compound & space group & functional & bulk modulus [GPa] & observed \\
\hline
La3Rh & #63 & r2SCAN meta-GGA & 28 & - \\
AsNbRu & #62 & r2SCAN meta-GGA & 237 & - \\
CaCrLaMoO6 & #7 & r²SCAN+U & 186 & - \\
LiS2Sb & #62 & rVV10 & 34 & - \\
Fe8Mn3Si5 & #221 & r2SCAN meta-GGA & 236 & - \\
rock salt HfN & - & DFT (PBEsol) & 286 & bulk modulus = 306 GPa (rock salt) \\
BaLi2O4Ti & #121 & MACE-MPA-0 (machine-learned potential) & 71 & - \\
Cr2Rh5Ir & Amm2 & r2SCAN meta-GGA & 243 & - \\
S3Sb8Se9 & #2 & r²SCAN+rVV10 & 26 & - \\
B-Nb2O5 & - & r2SCAN meta-GGA & 122 & - \\
BSn3Zr5 & #193 & r2SCAN meta-GGA & 116 & - \\
Al3Hf3MnSi2 & #189 & r2SCAN meta-GGA & 136 & - \\